Simulation summary

- Co3GeSi (space group #63), (001) in-plane biaxial strain of -2.4%, no out-of-plane cell relaxation: AM05 total magnetic moment per atom 0.24 μB per atom
- Ba4Ag6F19 (space group #197): r2SCAN meta-GGA total magnetic moment per atom 0.17 μB per atom